DFT results

r2SCAN meta-GGA run on Ag₂US₃ (space group No. 12) finished: ΔE_hull = 35 meV per atom, cohesive energy (E_coh) = 4.28 eV/atom, density ρ = 6.62 g/cm3, ΔEf with SOC = -0.926 eV/atom
r²SCAN+rVV10 run on Na₂Li₃TlI₆ (space group No. 12) finished: ΔE_hull = 26 meV per atom, cohesive energy (E_coh) = 2.78 eV/atom, density ρ = 4.56 g/cm3, ΔEf with SOC = -1.242 eV/atom
r2SCAN meta-GGA run on CaZr(AsO4)2 (space group C2/m) finished: ΔE_hull = 36 meV per atom, cohesive energy (E_coh) = 5.37 eV/atom, density ρ = 4.00 g/cm3
r²SCAN+rVV10 run on C₂₀H₂₂AuF₆N₂O₆Sb (space group No. 2) finished: ΔE_hull = 284 meV per atom, cohesive energy (E_coh) = 4.70 eV/atom, density ρ = 2.28 g/cm3, ΔEf with SOC = -0.491 eV/atom
r²SCAN+rVV10 run on Na2TiSb2Se6 (space group C2/m) finished: ΔE_hull = 25 meV per atom, cohesive energy (E_coh) = 3.51 eV/atom, density ρ = 4.81 g/cm3, ΔEf with SOC = -0.871 eV/atom
r²SCAN+U run on MgV3O8 (space group C2/c) finished: ΔE_hull = 4 meV per atom, density ρ = 3.41 g/cm3; vs expt.: MgV3O8 (orthorhombic): density = 3.39 g/cm³ (observed density)
r2SCAN meta-GGA run on Nd₄Si₂O₇S₃ (space group No. 141) (remark: 4f levels left out) finished: ΔE_hull = 0.0 meV per atom, density ρ = 5.50 g/cm3
r2SCAN meta-GGA run on Ba2ScF8 (space group C2/m) finished: ΔE_hull = 111 meV per atom, cohesive energy (E_coh) = 5.15 eV/atom, density ρ = 4.72 g/cm3
r²SCAN+rVV10 run on Tl₄NpSe₄ (space group No. 12) finished: ΔE_hull = 0.0 meV per atom, cohesive energy (E_coh) = 3.67 eV/atom, density ρ = 8.38 g/cm3, ΔEf with SOC = -0.824 eV/atom
r2SCAN meta-GGA run on Li₃NpSe₄ (space group No. 13) finished: ΔE_hull = 59 meV per atom, cohesive energy (E_coh) = 3.78 eV/atom, density ρ = 5.46 g/cm3, ΔEf with SOC = -1.392 eV/atom
r2SCAN meta-GGA run on Ga₄Al₂O₉ (space group No. 165) finished: ΔE_hull = 20 meV per atom, cohesive energy (E_coh) = 5.41 eV/atom, density ρ = 5.70 g/cm3
r2SCAN meta-GGA run on Ba3WN4 (space group Pmn21) finished: ΔE_hull = 84 meV per atom, cohesive energy (E_coh) = 5.21 eV/atom, density ρ = 6.05 g/cm3, ΔEf with SOC = -1.050 eV/atom